Calculated properties

With DFT (r2SCAN), we obtain for ZnP$_{3}$O$_{9}$ in #9 a plasma frequency of 0.59 eV, a r.m.s. Fermi speed of 0.80 ×10⁵ m/s, a ρλ of 127 ×10⁻¹⁶ Ω m², an ω$_{p}$,min of 0.40 eV, a Drude plasma energy (maximum over directions) of 0.82 eV and a best-axis ρλ of 75.9 ×10⁻¹⁶ Ω m².
Calculations on BaLaSi in Pnma with DFT (r2SCAN) yield a plasma frequency of 1.52 eV, a r.m.s. Fermi speed of 2.41 ×10⁵ m/s, a ρλ of 55.6 ×10⁻¹⁶ Ω m², an ω$_{p}$,min of 1.42 eV, a Drude plasma energy (maximum over directions) of 1.66 eV and a best-axis ρλ of 47.4 ×10⁻¹⁶ Ω m².
Calculations on MgZn$_{3}$Al in #11 with DFT (r2SCAN) yield a plasma frequency of 6.42 eV, a r.m.s. Fermi speed of 10.1 ×10⁵ m/s, a ρλ of 12.8 ×10⁻¹⁶ Ω m², an ω$_{p}$,min of 5.95 eV, a Drude plasma energy (maximum over directions) of 7.08 eV and a best-axis ρλ of 11.3 ×10⁻¹⁶ Ω m².
With DFT (r2SCAN), we obtain for NiZnSn in F-43m a plasma frequency of 8.03 eV, a r.m.s. Fermi speed of 10.0 ×10⁵ m/s and a ρλ of 7.71 ×10⁻¹⁶ Ω m².
Calculations on BaSn$_{4}$Bi$_{2}$ in #12 with r2SCAN+rVV10 yield a plasma frequency of 4.76 eV, a r.m.s. Fermi speed of 8.39 ×10⁵ m/s, a ρλ of 19.8 ×10⁻¹⁶ Ω m², an ω$_{p}$,min of 4.56 eV, a Drude plasma energy (maximum over directions) of 5.01 eV and a best-axis ρλ of 17.6 ×10⁻¹⁶ Ω m².
Calculations on Fe3Ge in Fm-3m with DFT (r2SCAN) yield a plasma frequency of 6.16 eV, a r.m.s. Fermi speed of 5.01 ×10⁵ m/s, a ρλ of 8.09 ×10⁻¹⁶ Ω m² and a degree of transport spin polarisation of 69 %.
With DFT (r2SCAN), we obtain for ZrAuAl in #189 a plasma frequency of 1.06 eV, a r.m.s. Fermi speed of 1.68 ×10⁵ m/s, a ρλ of 88.5 ×10⁻¹⁶ Ω m², an ω$_{p}$,min of 0.91 eV, a Drude plasma energy (maximum over directions) of 1.31 eV and a best-axis ρλ of 64.8 ×10⁻¹⁶ Ω m².
With DFT (r2SCAN), we obtain for Sr$_{2}$Zn$_{3}$Al in #8 a plasma frequency of 3.54 eV, a r.m.s. Fermi speed of 5.08 ×10⁵ m/s, a ρλ of 22.4 ×10⁻¹⁶ Ω m², an ω$_{p}$,min of 2.82 eV, a Drude plasma energy (maximum over directions) of 4.04 eV and a best-axis ρλ of 17.7 ×10⁻¹⁶ Ω m².
Calculations on Ru2MnSi in P4/mmm with DFT (r2SCAN) yield a plasma frequency of 3.55 eV, a r.m.s. Fermi speed of 4.47 ×10⁵ m/s, a ρλ of 18.5 ×10⁻¹⁶ Ω m², an ω$_{p}$,min of 3.50 eV, a Drude plasma energy (maximum over directions) of 3.65 eV and a best-axis ρλ of 15.8 ×10⁻¹⁶ Ω m².
With r2SCAN+rVV10, we obtain for NaCl-type lutetium bismuthide a plasma frequency of 2.37 eV, a r.m.s. Fermi speed of 7.45 ×10⁵ m/s and a ρλ of 66.9 ×10⁻¹⁶ Ω m².
With DFT (r2SCAN), we obtain for Fe$_{2}$CoInN in #123 a plasma frequency of 3.29 eV, a r.m.s. Fermi speed of 3.34 ×10⁵ m/s, a ρλ of 18.1 ×10⁻¹⁶ Ω m², an ω$_{p}$,min of 2.85 eV, a Drude plasma energy (maximum over directions) of 3.50 eV and a best-axis ρλ of 15.4 ×10⁻¹⁶ Ω m².
With DFT (r2SCAN), we obtain for Ti2Ir2GaAl in P-6m2 a plasma frequency of 4.28 eV, a r.m.s. Fermi speed of 5.25 ×10⁵ m/s, a ρλ of 15.2 ×10⁻¹⁶ Ω m², an ω$_{p}$,min of 4.17 eV, a Drude plasma energy (maximum over directions) of 4.34 eV and a best-axis ρλ of 14.6 ×10⁻¹⁶ Ω m².
Calculations on LaCu$_{4}$Si$_{3}$ in #123 with DFT (r2SCAN) yield a plasma frequency of 5.54 eV, a r.m.s. Fermi speed of 7.39 ×10⁵ m/s, a ρλ of 12.3 ×10⁻¹⁶ Ω m², an ω$_{p}$,min of 4.94 eV, a Drude plasma energy (maximum over directions) of 5.82 eV and a best-axis ρλ of 11.5 ×10⁻¹⁶ Ω m².
Calculations on CuSn$_{2}$SeS$_{3}$ in #166 with DFT (r2SCAN) yield a plasma frequency of 3.10 eV, a r.m.s. Fermi speed of 4.54 ×10⁵ m/s, a ρλ of 24.4 ×10⁻¹⁶ Ω m², an ω$_{p}$,min of 2.81 eV, a Drude plasma energy (maximum over directions) of 3.23 eV and a best-axis ρλ of 22.4 ×10⁻¹⁶ Ω m².
With DFT (r2SCAN), we obtain for Ca$_{2}$NbIr$_{3}$ in #194 a plasma frequency of 3.87 eV, a r.m.s. Fermi speed of 4.60 ×10⁵ m/s, a ρλ of 17.4 ×10⁻¹⁶ Ω m², an ω$_{p}$,min of 3.65 eV, a Drude plasma energy (maximum over directions) of 4.29 eV and a best-axis ρλ of 14.7 ×10⁻¹⁶ Ω m².
With DFT (r2SCAN), we obtain for TiPd$_{4}$Au$_{4}$ in #139 a plasma frequency of 4.54 eV, a r.m.s. Fermi speed of 7.11 ×10⁵ m/s, a ρλ of 18.3 ×10⁻¹⁶ Ω m², an ω$_{p}$,min of 4.36 eV, a Drude plasma energy (maximum over directions) of 4.87 eV and a best-axis ρλ of 16.5 ×10⁻¹⁶ Ω m².
Calculations on La$_{2}$IrAuZn$_{4}$ in #38 with DFT (r2SCAN) yield a plasma frequency of 3.47 eV, a r.m.s. Fermi speed of 4.31 ×10⁵ m/s, a ρλ of 18.9 ×10⁻¹⁶ Ω m², an ω$_{p}$,min of 2.85 eV, a Drude plasma energy (maximum over directions) of 4.10 eV and a best-axis ρλ of 14.6 ×10⁻¹⁶ Ω m².
Calculations on Sr2Ir4ZnGa3 in P-4m2 with DFT (r2SCAN) yield a plasma frequency of 3.26 eV, a r.m.s. Fermi speed of 4.63 ×10⁵ m/s, a ρλ of 23.8 ×10⁻¹⁶ Ω m², an ω$_{p}$,min of 2.18 eV, a Drude plasma energy (maximum over directions) of 3.69 eV and a best-axis ρλ of 19.3 ×10⁻¹⁶ Ω m².
With DFT (r2SCAN), we obtain for Mg3Ag2Au in P-3m1 a plasma frequency of 7.83 eV, a r.m.s. Fermi speed of 12.6 ×10⁵ m/s, a ρλ of 10.4 ×10⁻¹⁶ Ω m², an ω$_{p}$,min of 7.54 eV, a Drude plasma energy (maximum over directions) of 7.96 eV and a best-axis ρλ of 10.0 ×10⁻¹⁶ Ω m².
With DFT (r2SCAN), we obtain for BaRhN in #131 a plasma frequency of 4.74 eV, a r.m.s. Fermi speed of 7.23 ×10⁵ m/s, a ρλ of 16.2 ×10⁻¹⁶ Ω m², an ω$_{p}$,min of 0.69 eV, a Drude plasma energy (maximum over directions) of 5.79 eV and a best-axis ρλ of 10.9 ×10⁻¹⁶ Ω m².
Calculations on Ba6RhPtAg2 in P21/c with DFT (r2SCAN) yield a plasma frequency of 1.69 eV, a r.m.s. Fermi speed of 2.45 ×10⁵ m/s, a ρλ of 44.6 ×10⁻¹⁶ Ω m², an ω$_{p}$,min of 1.46 eV, a Drude plasma energy (maximum over directions) of 1.91 eV and a best-axis ρλ of 34.8 ×10⁻¹⁶ Ω m².
Calculations on Sc6Rh7Al16 in Fm-3m with DFT (r2SCAN) yield a plasma frequency of 2.12 eV, a r.m.s. Fermi speed of 2.56 ×10⁵ m/s and a ρλ of 31.2 ×10⁻¹⁶ Ω m².
Calculations on Fe$_{3}$Al$_{2}$Si in #194 with DFT (r2SCAN) yield a plasma frequency of 2.05 eV, a r.m.s. Fermi speed of 2.37 ×10⁵ m/s, a ρλ of 30.3 ×10⁻¹⁶ Ω m², an ω$_{p}$,min of 2.01 eV, a Drude plasma energy (maximum over directions) of 2.11 eV and a best-axis ρλ of 27.6 ×10⁻¹⁶ Ω m².
With DFT (r2SCAN), we obtain for La3Pd7Sb4 in C2/m a plasma frequency of 2.52 eV, a r.m.s. Fermi speed of 3.28 ×10⁵ m/s, a ρλ of 27.7 ×10⁻¹⁶ Ω m², an ω$_{p}$,min of 1.92 eV, a Drude plasma energy (maximum over directions) of 3.30 eV and a best-axis ρλ of 17.0 ×10⁻¹⁶ Ω m².
Calculations on Nb$_{3}$Ru$_{4}$Cu in #139 with DFT (r2SCAN) yield a plasma frequency of 2.73 eV, a r.m.s. Fermi speed of 3.69 ×10⁵ m/s, a ρλ of 29.1 ×10⁻¹⁶ Ω m², an ω$_{p}$,min of 2.70 eV, a Drude plasma energy (maximum over directions) of 2.77 eV and a best-axis ρλ of 28.7 ×10⁻¹⁶ Ω m².
Calculations on Rh$_{2}$Sn$_{3}$ in #194 with DFT (r2SCAN) yield a plasma frequency of 5.35 eV, a r.m.s. Fermi speed of 8.31 ×10⁵ m/s, a ρλ of 14.5 ×10⁻¹⁶ Ω m², an ω$_{p}$,min of 3.97 eV, a Drude plasma energy (maximum over directions) of 5.92 eV and a best-axis ρλ of 11.8 ×10⁻¹⁶ Ω m².
With DFT (r2SCAN), we obtain for CaAuInGa in #12 a plasma frequency of 4.40 eV, a r.m.s. Fermi speed of 7.49 ×10⁵ m/s, a ρλ of 20.5 ×10⁻¹⁶ Ω m², an ω$_{p}$,min of 3.71 eV, a Drude plasma energy (maximum over directions) of 5.13 eV and a best-axis ρλ of 15.4 ×10⁻¹⁶ Ω m².
Calculations on Hf$_{3}$GeAs$_{2}$ in #71 with DFT (r2SCAN) yield a plasma frequency of 5.49 eV, a r.m.s. Fermi speed of 7.68 ×10⁵ m/s, a ρλ of 12.9 ×10⁻¹⁶ Ω m², an ω$_{p}$,min of 5.25 eV, a Drude plasma energy (maximum over directions) of 5.77 eV and a best-axis ρλ of 12.2 ×10⁻¹⁶ Ω m².
Calculations on ZrNi$_{2}$P$_{2}$ in #139 with DFT (r2SCAN) yield a plasma frequency of 3.87 eV, a r.m.s. Fermi speed of 4.71 ×10⁵ m/s, a ρλ of 17.2 ×10⁻¹⁶ Ω m², an ω$_{p}$,min of 3.83 eV, a Drude plasma energy (maximum over directions) of 3.89 eV and a best-axis ρλ of 17.0 ×10⁻¹⁶ Ω m².
With r2SCAN+rVV10, we obtain for BaPtAuBi2 in P21/m a plasma frequency of 3.46 eV, a r.m.s. Fermi speed of 6.39 ×10⁵ m/s, a ρλ of 27.6 ×10⁻¹⁶ Ω m², an ω$_{p}$,min of 2.50 eV, a Drude plasma energy (maximum over directions) of 4.09 eV and a best-axis ρλ of 20.3 ×10⁻¹⁶ Ω m².
With DFT (r2SCAN), we obtain for Y$_{2}$Rh$_{3}$Ir in #166 a plasma frequency of 3.36 eV, a r.m.s. Fermi speed of 4.05 ×10⁵ m/s, a ρλ of 18.3 ×10⁻¹⁶ Ω m², an ω$_{p}$,min of 3.32 eV, a Drude plasma energy (maximum over directions) of 3.44 eV and a best-axis ρλ of 17.4 ×10⁻¹⁶ Ω m².
With DFT (r2SCAN), we obtain for Sc2InN in Cmcm a plasma frequency of 3.53 eV, a r.m.s. Fermi speed of 4.93 ×10⁵ m/s, a ρλ of 20.8 ×10⁻¹⁶ Ω m², an ω$_{p}$,min of 2.48 eV, a Drude plasma energy (maximum over directions) of 4.94 eV and a best-axis ρλ of 11.8 ×10⁻¹⁶ Ω m².